Calculations on B$_3$BeGaO$_7$ in P6$_3$mc, No. 186 with DFT (r2SCAN) yield a total magnetic moment per formula unit of 0.00 μB.
With hybrid DFT (HSE06), we obtain for CuZn$_2$FeO$_4$ (copper zinc iron oxide) in P$\bar{3}$m1, No. 164 a total magnetic moment per formula unit of 0.00 μB.
Calculations on UMoO5 in Pcca with r²SCAN+U yield a total magnetic moment per formula unit of 0.00 μB.
With RPBE, we obtain for Fe$_2$PtPd intermetallic in Pmmm, No. 47 (remark: another spin order may be lower) a total magnetic moment per formula unit of 6.56 μB.
With MS-B86bl, we obtain for MoTlF$_6$ (molybdenum thallium fluoride) in R$\bar{3}$, No. 148 (remark: another spin order may be lower) a total magnetic moment per formula unit of 1.00 μB.
With r²SCAN+rVV10, we obtain for Ca$_4$GeTe$_5$ in R$\bar{3}$m, No. 166 a total magnetic moment per formula unit of 0.00 μB.
With DFT (r2SCAN), we obtain for GeO$_8$Zr$_3$ in P$\bar{4}$3m, No. 215 a total magnetic moment per formula unit of 0.00 μB.
With HSEsol, we obtain for Hg$_3$STe$_2$ in Imm2, No. 44 a total magnetic moment per formula unit of 0.00 μB.
With DFT (r2SCAN), we obtain for Ge$_4$Mn$_{12}$N$_3$ in P4/m, No. 83 a total magnetic moment per formula unit of 0.00 μB.
With DFT (r2SCAN), we obtain for ZnRh$_2$Se$_4$ (zinc rhodium selenide) in Fd$\bar{3}$m, No. 227 a total magnetic moment per formula unit of 0.00 μB.
With DFT (r2SCAN), we obtain for Tb16IrP15 in Im-3m (remark: 4f moments left out) a total magnetic moment per formula unit of 0.00 μB.
Calculations on Co3Te8 in R-3 with DFT (r2SCAN) yield a total magnetic moment per formula unit of 0.97 μB.
With revTPSS, we obtain for L10 MnPt a total magnetic moment per formula unit of 0.00 μB.
With vdW-DF-cx, we obtain for Bi$_2$SSe$_2$ in Pnma, No. 62 a total magnetic moment per formula unit of 0.00 μB.
With r²SCAN+rVV10, we obtain for LaSbS3 in P21/c a total magnetic moment per formula unit of 0.00 μB.
Calculations on La$_3$OSi in Pnma, No. 62 with DFT (r2SCAN) (remark: the magnetic order is undecided) yield a total magnetic moment per formula unit of 0.92 μB.
Calculations on MnMoP$_2$ (manganese molybdenum phosphide) in P6$_3$/mmc, No. 194 with hybrid DFT (HSE06) (remark: other calculations of this phase find no net moment) yield a total magnetic moment per formula unit of 2.56 μB.
Calculations on SrLaNiO$_4$ (strontium lanthanum nickel oxide) in I4mm, No. 107 with hybrid DFT (HSE06) (remark: other calculations of this phase find no net moment) yield a total magnetic moment per formula unit of 1.00 μB.
Calculations on KPtSi (potassium platinum silicide) in P6$_3$/mmc, No. 194 with DFT (r2SCAN) yield a total magnetic moment per formula unit of 0.00 μB.
Calculations on L12 MnZn$_3$ with DFT (r2SCAN) yield a total magnetic moment per formula unit of 0.00 μB.
Calculations on Rb3OsO4 in I4/mmm with DFT (PBEsol) (remark: another spin order may be lower) yield a total magnetic moment per formula unit of 1.00 μB.
Calculations on InSnI$_3$ (indium tin iodide) in R3c, No. 161 with DFT (r2SCAN) yield a total magnetic moment per formula unit of 0.00 μB.
Calculations on Cu$_2$MnPtS$_4$ (copper manganese platinum sulfide) in Fmm2, No. 42 with DFT (PBEsol) (remark: another spin order may be lower) yield a total magnetic moment per formula unit of 1.64 μB.
Calculations on ferroelectric orthorhombic O$_2$Zr with r²SCAN+rVV10 yield a total magnetic moment per formula unit of 0.00 μB.
Calculations on Mg$_2$WSe$_5$ (magnesium tungsten selenide) in P$\bar{6}$m2, No. 187 with r²SCAN+rVV10 yield a total magnetic moment per formula unit of 0.00 μB.
With DFT (PBE), we obtain for Pt3Cu3Al2 in Pn-3m a total magnetic moment per formula unit of 0.00 μB.
Calculations on RbNaBeF$_4$ (rubidium sodium beryllium fluoride) in P3, No. 143 with DFT (r2SCAN) yield a total magnetic moment per formula unit of 0.00 μB.
With DFT (r2SCAN), we obtain for Ga2O(SO4)F2 in Cc a total magnetic moment per formula unit of 0.00 μB.
With DFT-LDA, we obtain for Sr2MnWO6 in No. 14 (remark: not the ground state) a total magnetic moment per formula unit of 5.0 μB.
Calculations on Mn$_3$Rh$_2$Se$_8$ (manganese rhodium selenide) in C2/m, No. 12 with HISS (remark: not the ground state) yield a total magnetic moment per formula unit of 11.00 μB.
With DFT (PBE), we obtain for NiCu in Fdd2 a total magnetic moment per formula unit of 0.21 μB.
With AM05, we obtain for Ti$_4$WCu$_3$ intermetallic in P4/mmm, No. 123 a total magnetic moment per formula unit of 0.50 μB.